Calculated properties

Formula	Symmetry	Theory	Real part of the dielectric constant at a wavelength of 633 nm	Absorptive part ε_2 of the complex permittivity for 633 nm light
PdAgZn2	P4/mmm	r2SCAN	-14	2.7